Simulation summary

L21 MnRh2Sn / DFT (PBEsol) / unit cell volume 238.6 Å³ / number of atoms in the cell 16
triclinic W2O2I5Br3 (space group #1) / r²SCAN+rVV10 / cell volume 352.9 Å³ / number of formula units Z 1
HfTiV4 (space group F-43m) / HISS+SOC / unit cell volume 366.5 Å³ / number of formula units Z 4 / volume per atom 15.27 Å³
monoclinic K2Na2H4SeS3 (space group #8) / DFT (r2SCAN) / volume of the unit cell 505.3 Å³ / number of formula units Z 2
tetragonal Mg3HgTe4 (space group #121) / r²SCAN+rVV10 / cell volume 541.3 Å³ / number of formula units Z 2
TaFe2 (space group Fd-3m) / DFT (r2SCAN) (remark: doubtful) / volume of the conventional unit cell 321.8 Å³ / number of formula units Z 8 / volume per atom 13.41 Å³
YTaO4 (space group P21) / MACE-MPA-0 (machine-learned potential) / volume of the unit cell (12 atoms) 147.6 Å³ / volume per atom 12.30 Å³
HfZrIr4Ga2 (space group Cmmm) / OFR2 / cell volume 247.8 Å³ / number of atoms in the cell 16
orthorhombic Sc6Ir3Cu2Ag (space group #71) / r²SCAN+SOC / volume of the conventional unit cell (24 atoms) 411.1 Å³
B3 zinc oxide / DFT (r2SCAN) / unit cell volume 94.37 Å³ / number of formula units Z 4
rhombohedral Na2Li2Ta3NbO12 (space group #146) / r²SCAN+D3(BJ) / unit-cell volume (hexagonal axes) 671.4 Å³ / number of formula units Z 3
rhombohedral Ir8As8Te3Se5 (space group #146) / r²SCAN+rVV10 / conventional cell volume (hexagonal axes, 72 atoms) 1327 Å³
monoclinic Ba2ZnNSb (space group #11) / DFT (PBEsol) / unit cell volume (Z = 2) 277.5 Å³
triclinic TiV3Sb2(PO4)6 (space group #1) / r²SCAN+U / cell volume V 475.6 Å³ / number of formula units Z 1
cubic Sc3LaN (space group #221) / WC / unit cell volume (Z = 1) 98.17 Å³ / volume per atom 19.63 Å³
LuIn2 (space group P6/mmm) / PET-MAD-S 1.6 (machine-learned potential) / unit cell volume 71.98 Å³ / number of formula units Z 1 / volume per atom 23.99 Å³
monoclinic Ti2SiO6 (space group #5) / DFT (PBE) / conventional cell volume (Z = 2) 323.4 Å³
rhombohedral LiLuO2 (space group #166) / hybrid DFT (HSE06) / cell volume (hexagonal axes) 139.1 Å³ / number of atoms in the cell 12 / volume per atom 11.59 Å³
Y6RhP2S3 (space group C2/m) / DFT (r2SCAN) / unit cell volume 533.8 Å³ / number of formula units Z 2
rhombohedral indium monosulfide (space group #160) / BEEF-vdW / conventional cell volume (hexagonal axes, 12 atoms) 349.8 Å³ / volume per atom 29.15 Å³
Ag4TaNb3O12 (space group Im-3m) / DFT (PBEsol) / volume of the unit cell 493.1 Å³ / number of formula units Z 2 / volume per atom 12.33 Å³
orthorhombic lead chloride / r²SCAN0 / unit cell volume (12 atoms) 320.0 Å³
tetragonal Pr4CuS3 (space group #139) / DFT (r2SCAN) / volume of the unit cell 400.3 Å³ / number of atoms in the cell 16
rhombohedral Hg4ZnS5 (space group #160) / Stillinger-Weber (force field) / cell volume (hexagonal axes) 718.5 Å³ / number of atoms in the cell 30